Simulation summary

We ran DFT-HSE06 on the barium yttrium indium telluride Ba2YInTe5 (#36) and found that its volume of the conventional unit cell (Z = 4) is 1329 Å³ and its volume per atom is 36.93 Å³.
When intermetallic Er2Al (#62) is calculated with DFT-r2SCAN, the volume of the conventional unit cell (12 atoms) is 303.8 Å³.
When In2AlAs3 (Cm) is calculated with DFT-r2SCAN (remark: doubtful), the volume of the conventional unit cell is 266.8 Å³ and the number of formula units Z is 2.
When TaV3C2N2 (#156) is calculated with DFT-PBEsol, the volume of the conventional unit cell (Z = 1) is 75.03 Å³.
When simple cubic germanium (#221) is calculated with DFT-PBEsol, the volume of the conventional unit cell is 19.03 Å³ and the number of atoms in the cell is 1.
We ran r2SCAN+U on FeCrVO7 (P63) and found that its volume of the conventional unit cell (20 atoms) is 325.6 Å³ and its volume per atom is 16.28 Å³.
We ran DFT-r2SCAN on Hf6RuTe2 (P-62m) and found that its volume of the conventional unit cell (9 atoms) is 187.9 Å³ and its volume per atom is 20.88 Å³.
When In4PN3 (P-43m) is calculated with revPBE+D3(BJ), the volume of the conventional unit cell is 143.5 Å³, the number of atoms in the cell is 8 and the volume per atom is 17.93 Å³.
We ran DFT-PBEsol on Ba6Se4S (#12) and found that its volume of the conventional unit cell (22 atoms) is 826.1 Å³.
When Cu2Mo2S5 (C2/m) is calculated with r2SCAN+rVV10, the volume of the conventional unit cell is 298.6 Å³ and the number of atoms in the cell is 18.
When InGa4As3Sb2 (R3m) is calculated with PET-OMat-S (machine-learned potential), the volume of the conventional unit cell (hexagonal axes) is 824.0 Å³, the number of formula units Z is 3 and the volume per atom is 27.47 Å³.
We ran r2SCAN+rVV10 on the magnesium indium gallium selenide MgInGaSe4 (#82) and found that its volume of the conventional unit cell is 377.2 Å³ and its number of atoms in the cell is 14.
We ran rVV10 on Ta2MoVS8 (Pmm2) and found that its volume of the conventional unit cell (12 atoms) is 231.4 Å³ and its volume per atom is 19.28 Å³.
We ran r2SCAN+U on the potassium titanium tungsten oxide K2TiW3O12 (#224) and found that its volume of the conventional unit cell is 459.7 Å³ and its number of formula units Z is 2.
We ran DFT-PBEsol on the calcium iron bismuth oxide CaFeBi2O6 (#146) and found that its volume of the conventional unit cell (hexagonal axes) is 389.6 Å³, its number of atoms in the cell is 30 and its volume per atom is 12.99 Å³.
When the gadolinium aluminum germanide Gd2AlGe3 (#62) is calculated with PBE+U, the volume of the conventional unit cell (24 atoms) is 523.7 Å³ and the volume per atom is 21.82 Å³.
When Pd8Al (I4/mmm) is calculated with GFN1-xTB (tight binding), the volume of the conventional unit cell (18 atoms) is 277.6 Å³ and the volume per atom is 15.42 Å³.
We ran DFT (LDA) on Sc2SbTe (#123) and found that its volume of the conventional unit cell is 94.27 Å³ and its number of formula units Z is 1.
We ran DFT-PBEsol on osmium diantimonide (#58) and found that its volume of the conventional unit cell (Z = 2) is 127.7 Å³.
When Pd2In (C2/m) is calculated with DFT-PBEsol, the volume of the conventional unit cell (12 atoms) is 193.7 Å³.
When SrTiO3 (P63/mmc) is calculated with SevenNet-0 (machine-learned potential), the volume of the conventional unit cell (Z = 6) is 380.3 Å³.
When the copper lead phosphide Cu4PbP10 (#160) is calculated with DFT-PBEsol, the volume of the conventional unit cell (hexagonal axes, 45 atoms) is 818.2 Å³.
We ran DFT-r2SCAN on Y2CuZn2 (C2/m) and found that its volume of the conventional unit cell is 410.8 Å³ and its number of formula units Z is 4.
When Pb3ZnSeTe3 (#6) is calculated with DFT-r2SCAN, the volume of the conventional unit cell (8 atoms) is 283.0 Å³.